amorphous Si0.78Al0.22OxNy (N/(N+O) = 0.55) by r2SCAN+rVV10 (remark: a learned potential made the glass) => vibrational entropy at 300 K 1.37 k_B per atom, zero-point energy 106 meV/atom
amorphous Si0.66Zn0.18Al0.16O1.74 by r2SCAN+rVV10 (remark: a learned potential made the glass) => vibrational entropy at 300 K 1.85 k_B per atom, zero-point energy 96.4 meV/atom
amorphous Ni83P11Zr6 by r2SCAN (remark: a learned potential made the glass; some cells are partly ordered) => vibrational entropy at 300 K 3.60 k_B per atom, zero-point energy 37.6 meV/atom
amorphous Ge25Sb20Te55 by r2SCAN+rVV10 (remark: a learned potential made the glass) => vibrational entropy at 300 K 5.76 k_B per atom, zero-point energy 19.1 meV/atom
amorphous La0.51Nb0.49O1.99 by r2SCAN+rVV10 (remark: a learned potential made the glass) => vibrational entropy at 300 K 2.71 k_B per atom, zero-point energy 62.6 meV/atom
amorphous B59N41 (mass density 3.486 g cm⁻³) by r2SCAN+rVV10 (remark: a learned potential made the glass; the glass is under strong stress) => vibrational entropy at 300 K 0.517 k_B per atom, zero-point energy 158 meV/atom
amorphous C–H (78 at.% C and 22 at.% H, mass density 1.854 g cm⁻³) by r2SCAN+rVV10 (remark: a learned potential made the glass) => vibrational entropy at 300 K 0.695 k_B per atom, zero-point energy 195 meV/atom
amorphous Zn0.52In0.33Si0.15O1.315 by r2SCAN+rVV10 (remark: a learned potential made the glass) => vibrational entropy at 300 K 2.60 k_B per atom, zero-point energy 66.9 meV/atom
amorphous Ge44Se38Te18 by r2SCAN+rVV10 (remark: a learned potential made the glass) => vibrational entropy at 300 K 5.04 k_B per atom, zero-point energy 24.8 meV/atom
amorphous Hf0.74La0.26OxNy (N/(N+O) = 0.41) by r2SCAN+rVV10 (remark: a learned potential made the glass) => vibrational entropy at 300 K 2.72 k_B per atom, zero-point energy 62.5 meV/atom
amorphous Ca0.4Al0.33Si0.27O1.435 by r2SCAN+rVV10 (remark: a learned potential made the glass) => vibrational entropy at 300 K 2.01 k_B per atom, zero-point energy 83.8 meV/atom
amorphous Al0.79P0.21O1.71 by r2SCAN+rVV10 (remark: a learned potential made the glass) => vibrational entropy at 300 K 1.64 k_B per atom, zero-point energy 96.4 meV/atom
amorphous Ge40Se38Te22 by r2SCAN+rVV10 (remark: a learned potential made the glass) => vibrational entropy at 300 K 5.10 k_B per atom, zero-point energy 24.9 meV/atom
amorphous Al0.61Zr0.25Ti0.14O1.695 by r2SCAN+rVV10 (remark: a learned potential made the glass) => vibrational entropy at 300 K 1.82 k_B per atom, zero-point energy 82.5 meV/atom
amorphous Si0.77P0.23O2.115 by r2SCAN+rVV10 (remark: a learned potential made the glass) => vibrational entropy at 300 K 1.71 k_B per atom, zero-point energy 106 meV/atom
amorphous Si0.84Zr0.16OxNy (N/(N+O) = 0.57) by r2SCAN+rVV10 (remark: a learned potential made the glass) => vibrational entropy at 300 K 1.52 k_B per atom, zero-point energy 102 meV/atom
amorphous Co86Nb14 by r2SCAN (remark: a learned potential made the glass; some cells are partly ordered) => vibrational entropy at 300 K 3.68 k_B per atom, zero-point energy 35.1 meV/atom
amorphous Si0.8B0.2OxNy (N/(N+O) = 0.3) by r2SCAN+rVV10 (remark: a learned potential made the glass) => vibrational entropy at 300 K 1.46 k_B per atom, zero-point energy 112 meV/atom
amorphous Si0.57Al0.16Mg0.16Sr0.11O1.65 by r2SCAN+rVV10 (remark: a learned potential made the glass) => vibrational entropy at 300 K 1.89 k_B per atom, zero-point energy 93.8 meV/atom
amorphous Si0.56Ca0.44O1.56 by r2SCAN+rVV10 (remark: a learned potential made the glass) => vibrational entropy at 300 K 2.06 k_B per atom, zero-point energy 87.3 meV/atom
amorphous Co11Mo55Ni17Ti17 by r2SCAN (remark: a learned potential made the glass; some cells are partly ordered) => vibrational entropy at 300 K 3.85 k_B per atom, zero-point energy 33.0 meV/atom
amorphous In0.85Si0.15O1.575 by r2SCAN+rVV10 (remark: a learned potential made the glass) => vibrational entropy at 300 K 2.54 k_B per atom, zero-point energy 67.4 meV/atom
amorphous Sb56Te44 by r2SCAN+rVV10 (remark: a learned potential made the glass) => vibrational entropy at 300 K 6.04 k_B per atom, zero-point energy 17.0 meV/atom
amorphous Sn80Al20 oxide by r2SCAN+rVV10 (remark: a learned potential made the glass) => vibrational entropy at 300 K 2.20 k_B per atom, zero-point energy 72.9 meV/atom
amorphous Hf0.9Nb0.1O2.05 by r2SCAN+rVV10 (remark: a learned potential made the glass) => vibrational entropy at 300 K 2.42 k_B per atom, zero-point energy 68.3 meV/atom
amorphous HfOxNy (N/(N+O) = 0.49) by r2SCAN+rVV10 (remark: a learned potential made the glass) => vibrational entropy at 300 K 2.51 k_B per atom, zero-point energy 67.5 meV/atom
amorphous Al80Si12B8 oxynitride with 27% N by r2SCAN+rVV10 (remark: a learned potential made the glass) => vibrational entropy at 300 K 1.49 k_B per atom, zero-point energy 97.4 meV/atom
amorphous Si33Ge17S50 by r2SCAN+rVV10 (remark: a learned potential made the glass) => vibrational entropy at 300 K 3.24 k_B per atom, zero-point energy 50.5 meV/atom
amorphous Ge32Te35S33 by r2SCAN+rVV10 (remark: a learned potential made the glass) => vibrational entropy at 300 K 4.69 k_B per atom, zero-point energy 30.8 meV/atom
amorphous Si0.89Ca0.11OxNy (N/(N+O) = 0.52) by r2SCAN+rVV10 (remark: a learned potential made the glass) => vibrational entropy at 300 K 1.47 k_B per atom, zero-point energy 105 meV/atom
amorphous La0.41Si0.4Zr0.19O1.795 by r2SCAN+rVV10 (remark: a learned potential made the glass) => vibrational entropy at 300 K 2.37 k_B per atom, zero-point energy 76.4 meV/atom
amorphous Al5B23Fe72 by r2SCAN (remark: a learned potential made the glass) => vibrational entropy at 300 K 2.84 k_B per atom, zero-point energy 52.1 meV/atom